Computed values

We ran DFT (PBEsol) on Co1 Fe2 Ga1 in Fm-3m and found that its unit cell volume (16 atoms) is 181.5 Å³ and its volume per atom is 11.34 Å³.
We ran r2SCAN+rVV10 on KOs2O8 in P-1 and found that its unit cell volume is 171.3 Å³ and its number of atoms in the cell is 11.